r²SCAN run on Rh2Sb [Fm-3m] finished: states at the Fermi level = 0.40 per eV per atom
r²SCAN run on Ga2 Hf1 Pd1 [P4/mmm, tetragonal] finished: states at the Fermi level = 0.40 per eV per atom
r²SCAN run on B4 Fe1 Hf1 [Cmmm, orthorhombic] finished: states at the Fermi level = 0.22 per eV per atom
r²SCAN run on Mn2Ni9Sn [P4/mmm] finished: states at the Fermi level = 0.52 per eV per atom
r²SCAN run on Li3TbBi2 [P-3m1] finished: states at the Fermi level = 0.021 per eV per atom
r²SCAN run on Au8 Bi1 Ca3 [R3m, rhombohedral] finished: states at the Fermi level = 0.34 per eV per atom
r²SCAN run on ZrCoRhIn [F-43m] finished: states at the Fermi level = 0.31 per eV per atom
r²SCAN run on Ge7 Ni16 Sc6 [Fm3̄m, cubic] finished: states at the Fermi level = 0.66 per eV per atom